First-principles data

Task: estimate the PBEsol with the coupling to phonons result for TiTc3 (P4/mmm, no. 123).
Answer: electronic specific heat coefficient γ 12.90 mJ/(mol K²)

Q: What does PBEsol with the coupling to phonons give for LaAl4 (I4/mmm, no. 139)?
A: The electronic specific heat coefficient γ is 8.69 mJ/(mol K²).

Task: estimate the PBEsol with the coupling to phonons result for Y3ScZn4 (Im-3m, no. 229).
Answer: electronic specific heat coefficient γ 47.66 mJ/(mol K²)

Task: estimate the PBEsol with the coupling to phonons result for MoPd4Pt4 (I4/mmm, no. 139).
Answer: electronic specific heat coefficient γ 21.44 mJ/(mol K²)

Q: What does PBEsol with the coupling to phonons give for La2NCl (R-3m, no. 166)?
A: The electronic specific heat coefficient γ is 2.50 mJ/(mol K²).

Q: What does PBEsol with the coupling to phonons give for HfReTc (Imma)?
A: The electronic specific heat coefficient γ is 17.31 mJ/(mol K²).

Task: estimate the PBEsol with the coupling to phonons result for KRh2P2 (I4/mmm, no. 139).
Answer: electronic specific heat coefficient γ 4.02 mJ/(mol K²)

Task: estimate the PBEsol with the coupling to phonons result for Pt4CuGaGe (P4/mmm, no. 123).
Answer: electronic specific heat coefficient γ 4.86 mJ/(mol K²)

Task: estimate the PBEsol with the coupling to phonons result for Sr2Cu2Ga (P-3m1, no. 164).
Answer: electronic specific heat coefficient γ 8.77 mJ/(mol K²)

Task: estimate the PBEsol with the coupling to phonons result for BiPtTe (P213).
Answer: electronic specific heat coefficient γ 5.10 mJ/(mol K²)

Task: estimate the PBEsol with the coupling to phonons result for Li2PtGe (F-43m, no. 216).
Answer: electronic specific heat coefficient γ 4.87 mJ/(mol K²)

Task: estimate the PBEsol with the coupling to phonons result for Ti2CO (R-3m, no. 166).
Answer: electronic specific heat coefficient γ 5.46 mJ/(mol K²)

Q: What does PBEsol with the coupling to phonons give for Pd5GaBi (P4/mmm, no. 123)?
A: The electronic specific heat coefficient γ is 4.22 mJ/(mol K²).

Task: estimate the PBEsol with the coupling to phonons result for LiMgPtSb (F-43m, no. 216).
Answer: electronic specific heat coefficient γ 1.15 mJ/(mol K²)

Q: What does PBEsol with the coupling to phonons give for tantalum dihydride (TaH2) (Fm-3m, no. 225)?
A: The electronic specific heat coefficient γ is 4.11 mJ/(mol K²).

Task: estimate the PBEsol with the coupling to phonons result for Pd3CuH2 (P-4m2, no. 115).
Answer: electronic specific heat coefficient γ 4.20 mJ/(mol K²)